{"formula": "Cd3S2Te", "sg": "Imm2", "xc": "PBEsol", "volume [Å³ per atom]": 27.5}